According to MACE-MPA-0 (machine-learned potential), ordered Ge<sub>1.5</sub>Sn<sub>1.5</sub>N<sub>4</sub> (Pm, #6) has a unit cell volume of 208.3 Å³, a number of atoms in the cell of 14 and a volume per atom of 14.88 Å³. According to r²SCAN, TiW3Ni2B4 (Pmm2) has a volume of the conventional unit cell (10 atoms) of 102.2 Å³. At the PBE level, B1 BaS shows a unit-cell volume of 265.4 Å³ and a number of formula units Z of 4. According to r²SCAN, Ba<sub>2</sub>ScGaO<sub>4</sub>F<sub>2</sub> (I4/mmm, #139) has a unit cell volume (Z = 2) of 273.4 Å³.